First-principles data

Task: estimate the DFT (r2SCAN) result for monoclinic Li4VTe3O12 [P2].
Answer: magnitude of the spin contribution to the vanadium magnetic moment in the presence of SOC 0.79 μ_B

Q: What does DFT (r2SCAN) give for monoclinic Ca2RhIrO6 [C2/m]?
A: The magnitude of the spin contribution to the rhodium magnetic moment in the presence of SOC is 0.35 μ_B, the magnitude of the spin contribution to the iridium magnetic moment in the presence of SOC is 0.53 μ_B and the total spin moment (SOC included) is 1.93 μB per formula unit.

Q: What does DFT (r2SCAN) give for tetragonal NiRh2Pt9 [P4/mmm]?
A: The magnitude of the spin contribution to the nickel magnetic moment in the presence of SOC is 1.03 μ_B, the magnitude of the spin contribution to the rhodium magnetic moment in the presence of SOC is 0.75 μ_B, the magnitude of the spin contribution to the platinum magnetic moment in the presence of SOC is 0.31 μ_B and the total spin moment (SOC included) is 5.10 μB per formula unit.

Q: What does r2SCAN+rVV10 give for trigonal TlInPaCl6 [P-31c]?
A: The magnitude of the spin contribution to the protactinium magnetic moment in the presence of SOC is 0.85 μ_B and the total spin moment (SOC included) is 0.93 μB per formula unit.